Computed values

According to rVV10, t-Te has a unit cell volume (3 atoms) of 107.0 Å³ and a volume per atom of 35.65 Å³. According to PBE+D3(BJ), Sn5S8Se2 (space group P3m1, trigonal) has a unit cell volume of 345.3 Å³ and a number of formula units Z of 1. According to MACE-MPA-0 (machine-learned potential), BaSr2Ti3O9 (space group P4/mmm, tetragonal) has a unit cell volume (15 atoms) of 188.2 Å³ and a volume per atom of 12.54 Å³. According to r²SCAN, Ba3RuON4 (space group I4/mcm, tetragonal) has a unit cell volume (Z = 4) of 650.2 Å³ and a volume per atom of 18.06 Å³. At the vdW-DF3-opt2 level, Ir3SBr7 (space group P3m1, trigonal) shows a unit cell volume (Z = 1) of 267.3 Å³. According to r2SCAN+rVV10, NbTeI (space group C2/m, monoclinic) has a unit cell volume (Z = 4) of 349.7 Å³ and a volume per atom of 29.14 Å³. At the PET-MAD-S 1.6+D3(BJ) (machine-learned potential) level, InSbSTe2 (space group R3m, rhombohedral) shows a unit cell volume (hexagonal axes, 15 atoms) of 432.0 Å³. At the Stillinger-Weber (force field) level, Cd6ZnS7 (space group R3m) shows a unit cell volume (hexagonal axes) of 1009 Å³ and a number of formula units Z of 3.